First-principles data

[r2SCAN] Ag2NiCo3Sb8 (Cm) (remark: doubtful: it includes the strain energy of another functional's geometry): mixing energy relative to Co2AgSb4 and Ni2AgSb4 in the R-3m structure = 16.35 meV atom⁻¹